{"formula": "orthorhombic Sr2CuO2F2", "sg": "Cmce", "xc": "DFT-r2SCAN", "largest altermagnetic band splitting [eV]": 0.01, "average AM spin splitting [eV]": 0.001, "energy of the lowest non-altermagnetic order relative to the lowest altermagnetic order [meV per magnetic atom]": 0.0}
{"formula": "tetragonal Li4MnO4F", "sg": "I-4", "xc": "r²SCAN+rVV10", "formation energy [eV/atom]": -2.29}
{"formula": "HfZrO2S2", "sg": "R3m", "xc": "DFT-HSE06", "computed bandgap energy [eV]": 3.28}
{"formula": "MgCdZnTe3", "sg": "P3m1", "xc": "TASK", "electron effective mass m* [m_0]": 0.17}
{"formula": "zinc-blende GaAs", "case": "+3% uniaxial strain along [001], other dimensions held", "xc": "GLLB-SC", "computed minimum direct energy gap [eV]": 0.494, "expt.": "unstrained GaAs (ZnS type, F-43m): band gap 1.35 eV (298 K)"}
{"formula": "hexagonal TiSSe", "sg": "P6_3mc", "case": "two-dimensional (2D) nanosheet, 1 layer", "xc": "PBE+D3(BJ)", "cleaving energy [J/m^2]": 0.47}
{"formula": "cubic PdSn4", "sg": "Im-3m", "xc": "DFT-r2SCAN", "volumetric mass density [g/cc]": 7.33, "decomposition energy (negative if stable) [meV per atom]": 246, "atomisation energy per atom [eV/atom]": 3.39, "total DOS at the Fermi energy [per eV per atom]": 0.56}
{"formula": "PbB2O4", "sg": "Pbcn", "xc": "DFT-HSE06", "computed bandgap energy [eV]": 4.64}